We ran r2SCAN meta-GGA on Ba4ZrO6 [R-3c] and found that its elastic stiffness constant C11 is 128 GPa, its elastic stiffness constant C12 is 59.7 GPa, its elastic stiffness constant C13 is 47.5 GPa, its elastic stiffness constant C33 is 193 GPa, its elastic stiffness constant C44 is 34.5 GPa and its elastic stiffness constant C14 is 1.4 GPa.

We ran r2SCAN+U on NiAlW₂O₈ [P1] and found that its elastic stiffness constant C45 is -9.2 GPa, its elastic stiffness constant C46 is -1.9 GPa and its elastic stiffness constant C56 is -4.6 GPa.